LuIrAl in P-62m by DFT-PBEsol => volume of the conventional unit cell (9 atoms) 161.6 Å³
TaWS4 in P-6m2 by rev-vdW-DF2 => volume of the conventional unit cell (Z = 1) 112.3 Å³, volume per atom 18.72 Å³
HfTi2O in C2/c by DFT-r2SCAN => volume of the conventional unit cell 472.6 Å³, number of atoms in the cell 32
Ca2PdGa3Al4 in P-4m2 by PET-OMat-S (machine-learned potential) => volume of the conventional unit cell 199.6 Å³, number of atoms in the cell 10
SrAg2In2 in C2/m by DFT-r2SCAN => cell volume V 258.7 Å³, number of formula units Z 2, volume per atom 25.87 Å³
ZnAl2O4 (zinc aluminate) in Cmcm by SevenNet-0 (machine-learned potential) => volume of the unit cell 251.9 Å³, number of formula units Z 4
NaRu2Ge2 in I4/mmm by DFT-r2SCAN => unit-cell volume (10 atoms) 175.8 Å³
KSrRu2O8 in C2/m by DFT-r2SCAN => cell volume (24 atoms) 406.3 Å³, volume per atom 16.93 Å³
KMgAlF6 in Imma by DFT-PBE => unit cell volume 513.0 Å³, number of atoms in the cell 36
rock salt aluminum nitride by MEAM (force field) => unit-cell volume 68.48 Å³, number of formula units Z 4
CoSi (cobalt monosilicide) in P2_1/c by HSE12s => unit-cell volume 81.76 Å³, number of atoms in the cell 8
Nb2VAu2 in I4/mmm by PET-OMAD-S (machine-learned potential) => cell volume 163.8 Å³, number of formula units Z 2